Calculated properties

As2SSc3 (P-3m1, trigonal) (+3.6% biaxial strain in (0001), no Poisson relaxation) was studied in HSE06, where its lowest optical phonon frequency at Γ (imaginary shown as negative) equals 102.3 cm-1. Within PBEsol, BaMgSn2Te4 (P2/m, monoclinic) is found to have a lowest optical phonon frequency at Γ (imaginary shown as negative) of -26.29 cm-1. Within WC, KBaSb (F-43m) is found to have a lowest optical phonon frequency at Γ (imaginary shown as negative) of 94.61 cm-1. BaSrAgBi (F-43m) (+4.5% biaxial strain in the (111) plane) was studied in PBEsol, where its lowest optical phonon frequency at Γ (imaginary shown as negative) equals 35.47 cm-1.